{"compound": "bismuth diselenide", "space_group": "No. 1", "method": "r2SCAN+rVV10", "unit-cell volume [Å³]": 182.8, "number of atoms in the cell": 6, "volume per atom [Å³]": 30.46}